Q: What does r2SCAN meta-GGA give for CrFeCoAl (space group F-43m)?
A: The real part of the dielectric function at 633 nm is 6.9 and the ε_2 at 633 nm is 37.